Computed values

formula  symmetry  system  measured  method  result
cotunnite-type PbBr2  #62  pressure: 6 GPa  PbBr2 (Pnma) at ambient pressure: heat capacity 81.9 J/(mol K), standard entropy 161.6 J/(mol K) (298 K)  PBEsol  lowest ω_opt(Γ) (< 0 if imaginary) 33.06 cm-1; mean coefficient of linear thermal expansion at T = 300 K 14.56 ppm/K; thermodynamic Grüneisen parameter γth at 300 K 1.661; CP(T = 300 K) 74.82 J/(mol K); S_298.15 139.95 J/(mol K)
rhombohedral YScAs2  #166  -  -  r²SCAN  lowest ω_opt(Γ) (< 0 if imaginary) 148.4 cm-1; mean coefficient of linear thermal expansion at T = 300 K 9.860 ppm/K; linear thermal expansivity normal to the c-axis at 300 K 10.03 ppm/K; linear expansion coefficient α∥c at 300 K 9.511 ppm/K; thermodynamic Grüneisen parameter γth at 300 K 1.469; CP(T = 300 K) 95.64 J/(mol K)